[r²SCAN] LaPd2Ge [Pnma]: elongation of the equilibrium crystal habit = 1.04, Wulff shape flatness = 1.11, largest {hkl} Wulff area fraction = 25 %, area-averaged γ of the equilibrium crystal shape (ECS) = 1.083 J m-2, 5 nm particle formation energy = -0.744 eV per atom, Wulff crystal sphericity = 0.95